Computed values

SrCo$_{2}$C$_{2}$ in I4/mmm, no. 139 was studied in DFT-r2SCAN, where its volume equals 12.2 Å³/atom. Eu2Pt2O7 in Fd-3m was studied in DFT-r2SCAN, where its volume equals 12.4 Å³/atom. GaBPAs in R3m, no. 160 was studied in BEEF-vdW, where its volume equals 17.5 Å³/atom. Ga$_{6}$MoO$_{12}$ in R-3, no. 148 was studied in DFT-r2SCAN, where its volume equals 9.9 Å³/atom. Within r2SCAN+rVV10, FrMn$_{5}$Te$_{8}$ in C2/m, no. 12 is found to have a volume of 28.4 Å³/atom. AgCd$_{2}$GaTe$_{4}$ in Pmn2$_{1}$, no. 31 was studied in DFT-PBEsol, where its volume equals 32.0 Å³/atom. Ge$_{5}$Si in C2/m, no. 12 was studied in DFT-HSE06, where its volume equals 22.4 Å³/atom. Cs2NaRh3F12 in R-3m was studied in DFT-r2SCAN, where its volume equals 16.5 Å³/atom.